First-principles data

formula & space group & theory & result \\
\hline
GdSn$_2$ & Cmcm & MACE-MPA-0 (machine-learned potential) & unit cell volume (12 atoms) 325.8 Å³ \\
SrPdF$_6$ & R-3m & PET-MAD-S 1.6+D3(BJ) (machine-learned potential) & unit cell volume (hexagonal axes, Z = 3) 310.3 Å³; volume per atom 12.93 Å³ \\
Cs$_3$As$_2$I$_9$ & P-3m1 & PBE & unit cell volume 639.6 Å³; number of atoms in the cell 14 \\
Pb3Ga5 & C222 & r2SCAN & unit cell volume 382.8 Å³; number of atoms in the cell 16; volume per atom 23.93 Å³ \\
Fe$_4$Ga$_3$Si & Im-3m & MACE-MPA-0 (machine-learned potential) & unit cell volume (Z = 2) 188.1 Å³; volume per atom 11.76 Å³ \\
BaTaO3 & Pm-3m & LDA & unit cell volume (Z = 1) 66.27 Å³; volume per atom 13.25 Å³ \\
Ca$_2$ZnAsP & P2$_1$/m & r2SCAN & unit cell volume 230.5 Å³; number of formula units Z 2 \\
HfSiO$_4$ & F-43m & PBEsol & unit cell volume (24 atoms) 552.6 Å³ \\
rhombohedral S & R-3 & r2SCANh & unit cell volume (hexagonal axes, 18 atoms) 461.5 Å³ \\
CuHg2InSe4 & I-42m & r2SCAN & unit cell volume 430.9 Å³; number of formula units Z 2; volume per atom 26.93 Å³ \\
LiCdO$_2$ & R-3m & PBEsol & unit cell volume (hexagonal axes, 12 atoms) 130.0 Å³; volume per atom 10.83 Å³ \\
Co4Ni3Pd & P2/m & PBEsol & unit cell volume (Z = 1) 88.00 Å³ \\
YCu$_3$O$_6$ & Ia-3 & r2SCAN & unit cell volume 913.6 Å³; number of formula units Z 8 \\
Mg$_3$CoV$_4$P$_{16}$O$_{48}$ & P2 & r2SCAN+U & unit cell volume (72 atoms) 871.2 Å³; volume per atom 12.10 Å³ \\
Cr$_2$CoRh & Pmmm & r2SCAN & unit cell volume (Z = 1) 51.72 Å³ \\
Zn$_2$PbO$_4$ & Fd-3m & HSE06 & unit cell volume 680.0 Å³; number of formula units Z 8 \\
BaEu$_4$Li & P4/mmm & PBEsol & unit cell volume (Z = 1) 229.3 Å³ \\
ZnBAlS4 & I-4 & PBEsol & unit cell volume (14 atoms) 256.9 Å³ \\
Si4C3Ge & Pmm2 & r2SCAN+SOC & unit cell volume (Z = 1) 98.48 Å³; volume per atom 12.31 Å³ \\
MgHgCdSe$_3$ & P3m1 & LDA & unit cell volume (Z = 2) 326.5 Å³ \\
In$_8$Cr(PF$_6$)$_7$F$_6$ & P1 & r2SCAN & unit cell volume (Z = 1) 953.6 Å³ \\
CaNi$_3$ & R-3m & PBEsol+U & unit cell volume (hexagonal axes) 194.6 Å³; number of formula units Z 3; volume per atom 16.22 Å³ \\
Rh$_2$PdGa$_2$ & P4/mbm & r2SCAN & unit cell volume (Z = 2) 143.3 Å³ \\
LiMnTe$_2$ & I-42d & r2SCAN & unit cell volume (Z = 4) 487.8 Å³; volume per atom 30.49 Å³ \\